DFT results

| formula | space group | method | remark | result |
|---|---|---|---|---|
| monoclinic MnBrCl2 | C2/m | r²SCAN+U+rVV10 | - | conventional cell volume (16 atoms) 399.5 Å³ |
| tetragonal MgNb2Ir3 | P4/mmm | BEEF-vdW | - | conventional cell volume 96.01 Å³; number of atoms in the cell 6 |
| arsenopyrite-type RhP2 | P21/c | r²SCAN | - | conventional cell volume (12 atoms) 179.1 Å³ |
| orthorhombic HSF | P2_12_12_1 | rVV10 | doubtful: it relaxed to a cell whose proportions differ from the given one's by over 8% | conventional cell volume (12 atoms) 148.2 Å³; volume per atom 12.35 Å³ |
| tetragonal Ba2InO3Br | P4/nmm | r²SCAN+rVV10 | - | conventional cell volume 277.9 Å³; number of atoms in the cell 14; volume per atom 19.85 Å³ |
| tetragonal VPt4 | I4/m | GGA-PBEsol | - | conventional cell volume 145.5 Å³; number of atoms in the cell 10 |
| triclinic Li12UMo5O24 | P1 | HSE06 | - | conventional cell volume 570.8 Å³; number of atoms in the cell 42 |
| Hf2TiS3Se3 | P3m1 | PBE+D3(BJ) | - | conventional cell volume 195.6 Å³; number of atoms in the cell 9 |
| trigonal BaSr2Sn3O9 | P-3m1 | rigid-ion Morse (force field) | - | conventional cell volume 204.9 Å³; number of formula units Z 1 |
| rhombohedral HgPtF6 | R-3 | r²SCAN | - | conventional cell volume (hexagonal axes, 24 atoms) 301.2 Å³ |
| orthorhombic ordered Sc0.4In0.2Al0.2Ga0.2N | Imm2 | LDA | - | conventional cell volume (20 atoms) 207.7 Å³ |
| orthorhombic TaCu6Al5 | Cmmm | SG4 | - | conventional cell volume 320.7 Å³; number of formula units Z 2 |
| cubic LiHfIrSi | F-43m | MS2 | - | conventional cell volume 230.0 Å³; number of formula units Z 4 |
| orthorhombic Ag2GeS2Te | Cmc2_1 | HSE06 | - | conventional cell volume (Z = 4) 613.0 Å³ |
| tetragonal Lu2OF4 | P4_2/m | r²SCAN | - | conventional cell volume (14 atoms) 185.9 Å³ |
| monoclinic TiNb2MoN4 | P2/m | WC | - | conventional cell volume (8 atoms) 82.04 Å³ |
| triclinic Ag3F8 | P-1 | HSE06 | - | conventional cell volume 179.9 Å³; number of atoms in the cell 11 |
| hexagonal ordered Sc2In0.5Ga0.5C | P-6m2 | r²SCAN | - | conventional cell volume (8 atoms) 143.1 Å³ |
| cubic Cs2AgTlF6 | Fm-3m | SevenNet-l3i5+D3(BJ) (machine-learned potential) | - | conventional cell volume 793.2 Å³; number of atoms in the cell 40 |
| hexagonal InAlO3 | P6_3/mmc | PET-OMAD-S (machine-learned potential) | - | conventional cell volume 109.4 Å³; number of atoms in the cell 10 |
| MgZnO2 | P3m1 | optB88-vdW | - | conventional cell volume (4 atoms) 48.71 Å³; volume per atom 12.18 Å³ |
| orthorhombic Li4PaAgSi3 | Pmm2 | r²SCAN | - | conventional cell volume 144.6 Å³; number of formula units Z 1; volume per atom 16.07 Å³ |
| hexagonal BaSi2 (barium disilicide) | P6_3mc | r²SCAN | - | conventional cell volume 160.0 Å³; number of atoms in the cell 6 |
| monoclinic ordered Sn0.1Si0.4Ge0.5 | Cm | GFN1-xTB (tight binding) | - | conventional cell volume (20 atoms) 478.0 Å³ |
| Gd2S3-type Sc2O3 | Pnma | r²SCAN+rVV10 | - | conventional cell volume (20 atoms) 204.6 Å³; volume per atom 10.23 Å³ |
| tetragonal Ba2CuWO6 | I4/mmm | SevenNet-l3i5 (machine-learned potential) | - | conventional cell volume (20 atoms) 284.3 Å³ |
| monoclinic CdHg4ZnS6 | Cm | r²SCAN | - | conventional cell volume 592.7 Å³; number of formula units Z 2; volume per atom 24.70 Å³ |
| rhombohedral SrRhSi2 | R-3m | r²SCAN | - | conventional cell volume (hexagonal axes, 12 atoms) 241.2 Å³; volume per atom 20.10 Å³ |
| orthorhombic TiHf2NbSi8 | Pmm2 | MACE-MPA-0 (machine-learned potential) | - | conventional cell volume (12 atoms) 184.3 Å³ |
| γ-MoC | P-6m2 | GGA-PBE | - | conventional cell volume 20.84 Å³; number of atoms in the cell 2 |
| triclinic ordered Sn0.25Ge0.5Si0.25Se0.25S1.75 | P1 | GGA-PBEsol | - | conventional cell volume (12 atoms) 295.0 Å³ |
| wurtzite zinc(II) oxide | - | GGA-PBEsol | - | conventional cell volume (4 atoms) 47.16 Å³ |